First-principles data

C₁₂H₈FN₃ [P-1] | r2SCAN+rVV10 | electron occupation of the 2p subshell per carbon atom 2.7 | DOS-weighted average of E − E_VBM over occupied C 2p states -5.09 eV | electron occupation of the 1s subshell per hydrogen atom 0.7 | DOS-weighted average of E − E_VBM over occupied H 1s states -6.20 eV | electron occupation of the 2p subshell per nitrogen atom 3.2 | DOS-weighted average of E − E_VBM over occupied N 2p states -4.59 eV
ThBi₂Ba₃O₉ [P-3m1] | r2SCAN meta-GGA | electron occupation of the 6d subshell per thorium atom 1.6 | centroid of the occupied Th 6d PDOS (E_F = 0) -4.47 eV | electron occupation of the 5f subshell per thorium atom 0.8 | centroid of the occupied Th 5f PDOS (E_F = 0) -3.48 eV | electron occupation of the 2p subshell per oxygen atom 5.0 | centroid of the occupied O 2p PDOS (E_F = 0) -3.65 eV
SnCrAgS₃ [Cmcm] | r2SCAN meta-GGA | electron occupation of the 4d subshell per silver atom 9.8 | DOS-weighted average of E − E_VBM over occupied Ag 4d states -4.09 eV | electron occupation of the 3d subshell per chromium atom 4.7 | DOS-weighted average of E − E_VBM over occupied Cr 3d states -2.46 eV | electron occupation of the 5s subshell per tin atom 1.6 | DOS-weighted average of E − E_VBM over occupied Sn 5s states -6.41 eV
CoFe₂CrP₂ [Pmc2₁] | r2SCAN meta-GGA | electron occupation of the 3d subshell per chromium atom 5.2 | centroid of the occupied Cr 3d PDOS (E_F = 0) -2.45 eV | electron occupation of the 3d subshell per iron atom 6.8 | centroid of the occupied Fe 3d PDOS (E_F = 0) -2.70 eV | electron occupation of the 3d subshell per cobalt atom 8.0 | centroid of the occupied Co 3d PDOS (E_F = 0) -2.41 eV
Na4U3NpN8 [R-3m] | r2SCAN meta-GGA | electron occupation of the 6d subshell per uranium atom 1.9 | DOS-weighted average of E − E_VBM over occupied U 6d states -3.76 eV | electron occupation of the 5f subshell per uranium atom 2.6 | DOS-weighted average of E − E_VBM over occupied U 5f states -1.96 eV | electron occupation of the 6d subshell per neptunium atom 1.7 | DOS-weighted average of E − E_VBM over occupied Np 6d states -3.55 eV
Au₅Ni₃ [Cmmm] | r2SCAN meta-GGA | electron occupation of the 3d subshell per nickel atom 8.9 | centroid of the occupied Ni 3d PDOS (E_F = 0) -1.29 eV | electron occupation of the 5d subshell per gold atom 9.7 | centroid of the occupied Au 5d PDOS (E_F = 0) -4.64 eV
La₂Se₃ [Pnma] | r2SCAN+rVV10 | electron occupation of the 5d subshell per lanthanum atom 1.8 | electron occupation of the 4f subshell per lanthanum atom 0.2 | DOS-weighted average of E − E_VBM over occupied La 4f states -1.42 eV | electron occupation of the 4p subshell per selenium atom 4.6 | DOS-weighted average of E − E_VBM over occupied Se 4p states -2.01 eV
Sn₄Mg₃La₂ [Cmce] | r2SCAN meta-GGA | electron occupation of the 5p subshell per tin atom 3.3 | centroid of the occupied Sn 5p PDOS (E_F = 0) -2.01 eV
Rh₅CsSe₈ [C2/m] | r2SCAN meta-GGA | electron occupation of the 5p subshell per cesium atom 6.0 | DOS-weighted average of E − E_VBM over occupied Cs 5p states -9.33 eV | electron occupation of the 4d subshell per rhodium atom 8.0 | DOS-weighted average of E − E_VBM over occupied Rh 4d states -2.69 eV | electron occupation of the 4p subshell per selenium atom 4.4 | DOS-weighted average of E − E_VBM over occupied Se 4p states -3.64 eV
beta-AlNi | r2SCAN meta-GGA | electron occupation of the 3d subshell per nickel atom 9.0 | centroid of the occupied Ni 3d PDOS (E_F = 0) -2.41 eV | electron occupation of the 3p subshell per aluminum atom 2.4 | centroid of the occupied Al 3p PDOS (E_F = 0) -4.59 eV
In₉Zn₃Sr [C2/m] | r2SCAN meta-GGA | electron occupation of the 3d subshell per zinc atom 10 | centroid of the occupied Zn 3d PDOS (E_F = 0) -7.73 eV | electron occupation of the 5s subshell per indium atom 1.3 | centroid of the occupied In 5s PDOS (E_F = 0) -5.05 eV | electron occupation of the 5p subshell per indium atom 2.1 | centroid of the occupied In 5p PDOS (E_F = 0) -3.44 eV
CuInGa2 [Cmcm] | r2SCAN meta-GGA | electron occupation of the 4s subshell per gallium atom 1.2 | centroid of the occupied Ga 4s PDOS (E_F = 0) -5.96 eV | electron occupation of the 4p subshell per gallium atom 2.1 | centroid of the occupied Ga 4p PDOS (E_F = 0) -3.99 eV